CaCu₄In intermetallic (F-43m, no. 216) by r²SCAN => ΔHf -0.2 eV/atom
B4C (Cm) by r²SCAN => square root of the a-axis mean-square displacement of B at 298 K 0.056 angstrom, square root of the b-axis mean-square displacement of B at 298 K 0.056 angstrom, 298 K rms displacement ⟨u_c²⟩^(1/2) of boron atoms 0.057 angstrom, square root of the a-axis mean-square displacement of C at 298 K 0.054 angstrom, square root of the b-axis mean-square displacement of C at 298 K 0.054 angstrom, 298 K rms displacement ⟨u_c²⟩^(1/2) of carbon atoms 0.052 angstrom
barium ruthenium oxide (Ba₂Ru₃O₈) (C2/m, no. 12) by r²SCAN => mean vibrational wavenumber of the Ba sublattice 104 cm-1, mean vibrational wavenumber of the Ru sublattice 241 cm-1, mean vibrational wavenumber of the O sublattice 417 cm-1
silica(001) (α-cristobalite type) with a platinum(111) overlayer by r2SCAN+rVV10 with HSE06 band edges => barrier height ΦBn 4.14 eV; vs measured: Pt on SiO2 (amorphous): Schottky barrier for electrons = 4.3 eV (film, 300 K, photoelectric threshold, metal into oxide, internal photoemission)
hexagonal nickel antimonide (0001) grown on trigonal CaIr₂P₂(0001) by r2SCAN+rVV10 => shortest interatomic distance across the interface 2.08 angstrom
potassium niobium sulfide (KNbS₂) (P6₃/mmc, no. 194), (0001) face by r²SCAN => E_vac − E_VBM 2.1 eV
Cu₈Fe₂O₅(PO₄)₄ (C2/m, no. 12) by r2SCAN+U => net magnetic moment μ 0.0 μ_B/atom
strontium metagermanate (P-1, no. 2), Li replacing Sr, lattice site 2i, frac. coords [0.42, 0.84, 0.99] by r2SCAN with HSE06 band edges (remark: further charges may be stable) => luminescence band width at 300 K for capture of an electron by the defect with charge 0 0.69 eV
IrSn₂ intermetallic (Fm-3m, no. 225) by GGA-PBEsol => lowest zone-center optical phonon frequency (negative if imaginary) 145.9 cm-1
La₂Rh₃ intermetallic (Fdd2, no. 43) by r²SCAN => electronic DOS at the Fermi energy 0.97 per eV per atom
potassium mercury fluoride (K₂Hg₃F₈) (C2/m, no. 12) by r²SCAN => atomic volume 19 Å³ per atom
Ta2NbWC3 (R3m), neutral W-on-Ta antisite (3-fold site), 28-atom cell, from the pure elements by r2SCAN+SOC (remark: doubtful: it includes the strain energy of another functional's geometry) => defect formation enthalpy ΔHf 1.0 eV